First-principles data

crystal  space group  case  method  result
Ba2InF7  Pna2_1  -  r2SCAN  net magnetic moment μ 0.00 μ_B/atom
Ti4ZnC2S  P-6m2  -  r2SCAN  second-order elastic constant C11 326 GPa; second-order elastic constant C12 80.1 GPa; second-order elastic constant C13 69.2 GPa; second-order elastic constant C33 269 GPa
Hf3ZrRh4  R-3m  -  r2SCAN  density of electronic states at εF 0.79 per eV per atom
LaBiTe  Pnma  -  PBEsol  average volume per atom 31.7 Å3/atom
LaAg2Al2  P4/nmm  -  r2SCAN  mass per unit volume 6.36 g/cm3; formation energy with respect to competing phases 25 meV per atom; cohesion energy 3.75 eV/atom; DOS at EF 0.61 per eV per atom
SrAu2Ga  R-3m  -  r2SCAN  average Sr Bader charge 1.47 e; average Au Bader charge -0.94 e; average Ga Bader charge 0.42 e
TiSnS2Se2  Cm  -2.4% uniaxial strain parallel to [010]  r²SCAN+D3(BJ)  unit-cell parameter a 13.74 Å; unit-cell parameter b 3.499 Å; c-axis lattice parameter 6.458 Å; mass per unit volume 4.724 g/cm3; mean NN distance 2.502 Å; shortest Sn–neighbor distance in the first coordination shell 2.551 Å
CuB3SeS3  C2/m  (010) surface  r2SCAN  E_surf 0.68 J m⁻²
Y2PS  P4/mmm  -  r2SCAN  average volume per atom 22.0 Å3/atom
NbRh3Al2  P4/mmm  -  r2SCAN  average volume per atom 14.0 Å3/atom
NdAgO2  R-3m  -  r2SCAN  mass per unit volume 6.37 g/cm3; formation energy with respect to competing phases 21 meV per atom
SbAs  P6_3mc  (10-10) surface  r2SCAN  E_surf 0.16 J m⁻²